Simulation summary

Formula, Symmetry, System, Functional, Remark, Result
Ta2NbRu4Co5, "Pm, no. 6", "neutral tantalum vacancy defect (next to 6 Co and 6 Ru), 24-atom cell, μi = μi(pure element)", DFT-HSE06, doubtful: it includes the strain energy of another functional's geometry, formation energy 5.63 eV
Ba2GaMoO6, I4/mmm, -, r2SCAN+U, -, elastic constant (C11) 310 GPa; elastic constant (C12) 81.2 GPa; elastic constant (C13) 115 GPa; elastic constant (C33) 233 GPa; elastic constant (C44) 97.7 GPa; elastic constant (C66) 63.3 GPa
TiZrS3Se, Cm, on the lattice of HfZrS3Se, rVV10, -, lowest optical phonon at the zone centre (negative if imaginary) -67.85 cm⁻¹
Nb2FeRh5, Pbam, -, DFT-r2SCAN, -, mean Bader basin volume (Nb) 12.2 Å³; mean Bader basin volume (Fe) 11.3 Å³; mean Bader basin volume (Rh) 15.8 Å³
Co2Al9(101) (P21/c)/InSe(0001) (R3m) interface, -, -, r2SCAN+rVV10 with HSE06 band edges, this method failed a lab check: a barrier's change between two metals on one substrate, electron barrier 0.48 eV; hole barrier 0.64 eV
Ti2Pt9Al, "P4/mmm, no. 123", -, DFT-r2SCAN, -, "electrons per atom (filled shells, Ti 3d) 2.7; band centre from the Fermi level (filled shells, Ti 3d) -3.26 eV; electrons per atom (filled shells, Pt 5d) 8.9; band centre from the Fermi level (filled shells, Pt 5d) -3.88 eV; electrons per atom (filled shells, Al 3p) 2.1; band centre from the Fermi level (filled shells, Al 3p) -5.13 eV"
PuBO3, "P21/m, no. 11", -, r2SCAN+U, -, energy above hull 29 meV/atom; density 8.24 g/cm³
Hf2AlN, R-3m, on the lattice of Hf2GaN, DFT-r2SCAN, -, mean distance to the nearest neighbour 2.388 Å; mean distance from the Al site to its 12 nearest neighbours 3.038 Å
La6MnGe2S14, "P3, no. 143", -, DFT-r2SCAN, -, formation energy -1.91 eV per atom
NaAg(BF4)2, "R-3, no. 148", -, DFT-r2SCAN, -, electron mass (in the ab plane) 0.79 m_e; electron mass (along c) 0.92 m_e
Sc2HfPt9, "P4/mmm, no. 123", "neutral scandium vacancy defect, supercell of 24 atoms", r2SCAN-L, -, density of states within about 0.4 eV of the Fermi level 0.710 states/eV per atom
hexagonal ditungsten trinitride, -, -, "r2SCAN, from the optical spectrum", -, plasma energy of the free electrons 3.80 eV
Sn2Sb2Te5, "P-3m1, no. 164", -, r2SCAN+SOC, "The undoped crystal's own electrons and holes change the coefficient by 10 μV/K or more up to 10¹⁹ per cm³ at 300 K, up to 10²⁰ at 600 K and up to 10²⁰ at 900 K, and the second set's often at heavier doping and lower temperature too. Those values hang on the overlap, and on giving electrons and holes the same relaxation time. r2SCAN can close a real gap", "undoped Seebeck coefficient (a, 300 K) 77 μV/K; undoped Seebeck coefficient (a, 600 K) 74 μV/K; undoped Seebeck coefficient (a, 900 K) 48 μV/K"
PbCd2Ni6Te3O18, "P63/m, no. 176", -, r2SCAN+U, -, distance to the next valence band of its spin 0.00 eV
FeWO3F2, Cmcm, -, r2SCAN+U, -, "electrons per atom (filled shells, F 2p) 5.7; band centre from the valence band top (filled shells, F 2p) -4.90 eV"
CrPSe4, "C2/m, no. 12", -, r2SCAN+rVV10, -, percent change of axes for 1 percent of volume (a) 0.08; percent change of axes for 1 percent of volume (b) 0.18; percent change of axes for 1 percent of volume (c) 0.74